{"formula": "CdMgSe2", "sg": "P3m1", "xc": "DFT (PBEsol)", "cell volume (4 atoms) [Å³]": 108.8}